Simulation summary

DFT (r2SCAN) predicts that BaO (barium oxide) [P63mc] has a minimum optical phonon frequency ω_min at the Γ point (imaginary modes negative) of 42.21 1/cm, a mean electronic dielectric constant ε∞ of 3.626, a directionally averaged long-wavelength refractive index of 1.904 and a Δn (ne − no) of 0.029. Measurements on BaO (Fm-3m) find an electronic permittivity of 4 (298 K) and a refractive index of 1.98 (at 589.3 nm, 293 K).
rigid-ion Morse (force field) predicts that SrCaO2 [Pnma] has a minimum optical phonon frequency ω_min at the Γ point (imaginary modes negative) of 36.45 1/cm.
PET-OMAD-S+D3(BJ) (machine-learned potential) gives Li5VO5 [C2/m] a minimum optical phonon frequency ω_min at the Γ point (imaginary modes negative) of -373.9 1/cm.
PET-MAD-S 1.6 (machine-learned potential) predicts that La3 Sb4 Sc4 Y1 [I4mm] (shear strain of +1.8% between the [001] and [100] directions) has a minimum optical phonon frequency ω_min at the Γ point (imaginary modes negative) of 69.63 1/cm.